{"compound": "hexagonal SnY3", "space_group": "P63/mmc, No. 194", "method": "r2SCAN meta-GGA", "volume of the unit cell (8 atoms) [Å³]": 229.4}
{"compound": "monoclinic In4MgN6Ni18Sn", "space_group": "C2/m, No. 12", "method": "r2SCAN meta-GGA", "unit cell volume (Z = 2) [Å³]": 674.4}
{"compound": "triclinic C3Hf2Nb2", "space_group": "P-1, No. 2", "method": "DFT (PBEsol)", "unit-cell volume [Å³]": 91.85, "number of formula units Z": 1}
{"compound": "ScBiO3", "space_group": "R3c", "method": "MACE-MPA-0+D3(BJ) (machine-learned potential)", "volume of the unit cell (hexagonal axes) [Å³]": 415.5, "number of formula units Z": 6}
{"compound": "tetragonal LaNaO6Sn2", "space_group": "P4/mmm, No. 123", "method": "DFT (PBEsol)", "unit cell volume [Å³]": 132.1, "number of formula units Z": 1}
{"compound": "InGaAlP3", "space_group": "Imm2", "method": "DFT (PBEsol)", "unit-cell volume (12 atoms) [Å³]": 262.5, "volume per atom [Å³]": 21.88}
{"compound": "monoclinic HMoV", "space_group": "Cm, No. 8", "method": "DFT-LDA", "unit cell volume (6 atoms) [Å³]": 60.15}
{"compound": "orthorhombic BaO6Ta2", "space_group": "Pbam, No. 55", "method": "r2SCAN meta-GGA", "cell volume (18 atoms) [Å³]": 249.5}
{"compound": "Ru2Pt3", "space_group": "R-3m", "method": "DFT (PBEsol)", "cell volume V (hexagonal axes, Z = 3) [Å³]": 215.5}
{"compound": "rhombohedral N5Nb4Ta", "space_group": "R-3m, No. 166", "method": "DFT (PBEsol)", "unit-cell volume (hexagonal axes) [Å³]": 315.0, "number of formula units Z": 3, "volume per atom [Å³]": 10.50}
{"compound": "Bi4Ta6Nb13O13", "space_group": "P4mm", "method": "r2SCAN meta-GGA", "volume of the unit cell (36 atoms) [Å³]": 555.5}
{"compound": "trigonal C6Te4Y3", "space_group": "P-3m1, No. 164", "method": "rev-vdW-DF2", "unit cell volume (13 atoms) [Å³]": 285.9}
{"compound": "orthorhombic AlMgSi", "space_group": "Pnma, No. 62", "method": "r2SCAN meta-GGA", "volume of the unit cell (12 atoms) [Å³]": 210.1}
{"compound": "orthorhombic BeF3Tl", "space_group": "Pnma, No. 62", "method": "r2SCAN meta-GGA", "conventional cell volume (20 atoms) [Å³]": 309.6}
{"compound": "HfRh3", "space_group": "Pm-3m", "method": "r2SCAN meta-GGA", "conventional cell volume [Å³]": 60.04, "number of atoms in the cell": 4}
{"compound": "NaCu2VSe4", "space_group": "P-42m", "method": "HSE06 hybrid DFT", "cell volume [Å³]": 227.6, "number of formula units Z": 1}